First-principles data

TiS (space group P-6m2, #187) by r²SCAN with spin–orbit coupling (remark: The undoped crystal's own electrons and holes change the coefficient by 10 μV/K or more up to 10²⁰ per cm³ at 300 K, up to 10²¹ at 600 K and up to 10²¹ at 900 K, and the second set's often at heavier doping and lower temperature too. Those values hang on the overlap, and on giving electrons and holes the same relaxation time. r2SCAN can close a real gap. HSE06 gives these bands no gap) => relaxation-time-normalized electrical conductivity of the undoped crystal parallel to the a axis at 300 K 33 ×10¹⁸ per Ω m s, relaxation-time-normalized electrical conductivity of the undoped crystal parallel to the a axis at 600 K 39 ×10¹⁸ per Ω m s, relaxation-time-normalized electrical conductivity of the undoped crystal parallel to the a axis at 900 K 47 ×10¹⁸ per Ω m s, undoped conductivity σ along lattice vector c divided by scattering time τ at 300 K 38 ×10¹⁸ per Ω m s, undoped conductivity σ along lattice vector c divided by scattering time τ at 600 K 39 ×10¹⁸ per Ω m s, undoped conductivity σ along lattice vector c divided by scattering time τ at 900 K 42 ×10¹⁸ per Ω m s
Cd2GeAs4 (space group Pnma) by HSE06 with spin–orbit coupling => relaxation-time-normalized electrical conductivity of the undoped crystal parallel to the a axis at 600 K 0.0034 ×10¹⁸ per Ω m s, relaxation-time-normalized electrical conductivity of the undoped crystal parallel to the a axis at 900 K 0.062 ×10¹⁸ per Ω m s, σbb/τ at zero doping and T = 600 K 0.0064 ×10¹⁸ per Ω m s, σbb/τ at zero doping and T = 900 K 0.11 ×10¹⁸ per Ω m s, undoped conductivity σ along lattice vector c divided by scattering time τ at 600 K 0.0087 ×10¹⁸ per Ω m s, undoped conductivity σ along lattice vector c divided by scattering time τ at 900 K 0.13 ×10¹⁸ per Ω m s
stannite ZnCu2GeS4 by HSE06 with spin–orbit coupling => ratio of electrical conductivity to relaxation time at 900 K without doping 0.00023 ×10¹⁸ per Ω m s
Cs2Pt3S4 (space group Fmmm) by r²SCAN with spin–orbit coupling => relaxation-time-normalized electrical conductivity of the undoped crystal parallel to the a axis at 900 K 0.00029 ×10¹⁸ per Ω m s, σbb/τ at zero doping and T = 900 K 0.00022 ×10¹⁸ per Ω m s, undoped conductivity σ along lattice vector c divided by scattering time τ at 900 K 0.00011 ×10¹⁸ per Ω m s
Ba6BiP3 (space group P21/m) by r²SCAN with spin–orbit coupling (remark: The undoped crystal's own electrons and holes change the coefficient by 10 μV/K or more up to 10¹⁸ per cm³ at 600 K and up to 10¹⁹ at 900 K, and the second set's often at heavier doping and lower temperature too. Those values hang on the gap, and on giving electrons and holes the same relaxation time. r2SCAN usually makes a gap too narrow. HSE06 gives these bands a gap of 0.78 eV) => undoped σ/τ along the least conducting axis at 300 K 1.1e-05 ×10¹⁸ per Ω m s, undoped σ/τ along the least conducting axis at 600 K 0.0051 ×10¹⁸ per Ω m s, undoped σ/τ along the least conducting axis at 900 K 0.045 ×10¹⁸ per Ω m s
GaHg2CuS4 (space group I-4, #82) by HSE06 with spin–orbit coupling => ratio of electrical conductivity to relaxation time at 600 K without doping 0.00044 ×10¹⁸ per Ω m s, ratio of electrical conductivity to relaxation time at 900 K without doping 0.019 ×10¹⁸ per Ω m s
LaSeF (space group P-6m2, #187) by r²SCAN with spin–orbit coupling => relaxation-time-normalized electrical conductivity of the undoped crystal parallel to the a axis at 900 K 0.00021 ×10¹⁸ per Ω m s, undoped conductivity σ along lattice vector c divided by scattering time τ at 900 K 0.00024 ×10¹⁸ per Ω m s
Ag2GeTe3 (space group Cc, #9) by r²SCAN with spin–orbit coupling (remark: The undoped crystal's own electrons and holes change the coefficient by 10 μV/K or more up to 10¹⁹ per cm³ at 300 K, up to 10¹⁹ at 600 K and up to 10²⁰ at 900 K, and the second set's often at heavier doping and lower temperature too. Those values, of which some even have their sign reversed, hang on the gap, and on giving electrons and holes the same relaxation time. r2SCAN usually makes a gap too narrow. HSE06 gives these bands a gap of 0.27 eV) => undoped σ/τ along the least conducting axis at 300 K 0.16 ×10¹⁸ per Ω m s, undoped σ/τ along the least conducting axis at 600 K 0.81 ×10¹⁸ per Ω m s, undoped σ/τ along the least conducting axis at 900 K 2.1 ×10¹⁸ per Ω m s
CaBaTe2 (space group R-3m, #166) by r²SCAN with spin–orbit coupling => relaxation-time-normalized electrical conductivity of the undoped crystal parallel to the a axis at 900 K 0.00046 ×10¹⁸ per Ω m s, undoped conductivity σ along lattice vector c divided by scattering time τ at 900 K 0.00047 ×10¹⁸ per Ω m s
RhGa3 (space group P42/mnm) by r²SCAN with spin–orbit coupling (remark: The undoped crystal's own electrons and holes change the coefficient by 10 μV/K or more up to 10²¹ per cm³ at 300 K, up to 10²¹ at 600 K and up to 10²¹ at 900 K, and the second set's often at heavier doping and lower temperature too. Those values, of which some even have their sign reversed, hang on the overlap, and on giving electrons and holes the same relaxation time. HSE06 gives these bands no gap) => relaxation-time-normalized electrical conductivity of the undoped crystal parallel to the a axis at 300 K 46 ×10¹⁸ per Ω m s, relaxation-time-normalized electrical conductivity of the undoped crystal parallel to the a axis at 600 K 50 ×10¹⁸ per Ω m s, relaxation-time-normalized electrical conductivity of the undoped crystal parallel to the a axis at 900 K 55 ×10¹⁸ per Ω m s, undoped conductivity σ along lattice vector c divided by scattering time τ at 300 K 100 ×10¹⁸ per Ω m s, undoped conductivity σ along lattice vector c divided by scattering time τ at 600 K 110 ×10¹⁸ per Ω m s, undoped conductivity σ along lattice vector c divided by scattering time τ at 900 K 120 ×10¹⁸ per Ω m s
VIn3O7 (space group Cmcm, #63) by r²SCAN with spin–orbit coupling => ratio of electrical conductivity to relaxation time at 900 K without doping 0.00029 ×10¹⁸ per Ω m s
WMo2Se6 (space group P3m1) by HSE06 with spin–orbit coupling => relaxation-time-normalized electrical conductivity of the undoped crystal parallel to the a axis at 900 K 0.0043 ×10¹⁸ per Ω m s
MgSr2AsP (space group Cmc21, #36) by r²SCAN with spin–orbit coupling => ratio of electrical conductivity to relaxation time at 900 K without doping 0.00053 ×10¹⁸ per Ω m s
AlIn3Sb4 (space group P-43m, #215) by HSE06 with spin–orbit coupling => ratio of electrical conductivity to relaxation time at 600 K without doping 0.0083 ×10¹⁸ per Ω m s, ratio of electrical conductivity to relaxation time at 900 K without doping 0.098 ×10¹⁸ per Ω m s
ZnAl2B28 (space group P1) by r²SCAN with spin–orbit coupling (remark: The undoped crystal's own electrons and holes change the coefficient by 10 μV/K or more up to 10¹⁹ per cm³ at 900 K, and the second set's often at heavier doping and lower temperature too. Those values hang on the gap, and on giving electrons and holes the same relaxation time. r2SCAN usually makes a gap too narrow. HSE06 gives these bands a gap of 1.27 eV) => ratio of electrical conductivity to relaxation time at 600 K without doping 0.0030 ×10¹⁸ per Ω m s, ratio of electrical conductivity to relaxation time at 900 K without doping 0.070 ×10¹⁸ per Ω m s
Ca4SbAsO (space group I4mm, #107) by r²SCAN with spin–orbit coupling => ratio of electrical conductivity to relaxation time at 900 K without doping 0.00090 ×10¹⁸ per Ω m s